{"compound": "ScTlSe2", "space_group": "R-3m", "method": "r²SCANh+SOC", "unit cell volume (hexagonal axes) [Å³]": 312.5, "number of atoms in the cell": 12}